First-principles data

When Ca3AlP3 (Pnma) (at 300 kelvin) is calculated with r2SCAN, the median mean free path of heat-carrying phonons is 16 nm, the median group speed of heat-conducting phonon modes is 2.9 km/s and the κ-weighted median phonon relaxation time is 5.2 ps. We ran r2SCAN on SrMg2(PO4)2 (P-3) (at 300 kelvin) and found that its median mean free path of heat-carrying phonons is 5.1 nm, its median group speed of heat-conducting phonon modes is 2.8 km/s and its κ-weighted median phonon relaxation time is 2.0 ps. We ran r2SCAN on NaNd2IrO6 (P21/c) (at 600 K) and found that its median mean free path of heat-carrying phonons is 13 nm, its median group speed of heat-conducting phonon modes is 2.4 km/s and its κ-weighted median phonon relaxation time is 4.8 ps. We ran r2SCAN on LiScP2O7 (P21) (at 600 K) and found that its median mean free path of heat-carrying phonons is 15 nm, its median group speed of heat-conducting phonon modes is 3.4 km/s and its κ-weighted median phonon relaxation time is 3.8 ps. When YCuO3 (Pbcm) (at 600 kelvin) is calculated with r2SCAN, the median mean free path of heat-carrying phonons is 24 nm, the median group speed of heat-conducting phonon modes is 3.4 km/s and the κ-weighted median phonon relaxation time is 6.0 ps. When Ba4PdO6 (R-3c) (at 300 K) is calculated with r2SCAN, the median mean free path of heat-carrying phonons is 21 nm, the median group speed of heat-conducting phonon modes is 2.2 km/s and the κ-weighted median phonon relaxation time is 9.6 ps. We ran r2SCAN+U on nickel(III) fluoride (R-3) (at 300 kelvin) and found that its median mean free path of heat-carrying phonons is 39 nm, its median group speed of heat-conducting phonon modes is 3.6 km/s and its κ-weighted median phonon relaxation time is 11 ps. We ran r2SCAN+rVV10 on Ta2Te3 (C2/m) (at 600 kelvin) and found that its median mean free path of heat-carrying phonons is 32 nm, its median group speed of heat-conducting phonon modes is 2.0 km/s and its κ-weighted median phonon relaxation time is 15 ps. We ran r2SCAN on RbBiO2 (C2/c) (at 300 K) and found that its median mean free path of heat-carrying phonons is 27 nm, its median group speed of heat-conducting phonon modes is 1.7 km/s and its κ-weighted median phonon relaxation time is 16 ps. We ran r2SCAN+rVV10 on Al2Se2S (Imm2) (at 300 K) and found that its median mean free path of heat-carrying phonons is 74 nm, its median group speed of heat-conducting phonon modes is 2.4 km/s and its κ-weighted median phonon relaxation time is 26 ps. When Ca2MgFe(CO3)4 (P-1) (at 600 kelvin) is calculated with r2SCAN+U, the median mean free path of heat-carrying phonons is 5.8 nm, the median group speed of heat-conducting phonon modes is 3.6 km/s and the κ-weighted median phonon relaxation time is 1.4 ps. We ran r2SCAN on SrScO(AsO4) (C2/c) (at 600 kelvin) and found that its median mean free path of heat-carrying phonons is 2.1 nm, its median group speed of heat-conducting phonon modes is 3.0 km/s and its κ-weighted median phonon relaxation time is 0.83 ps.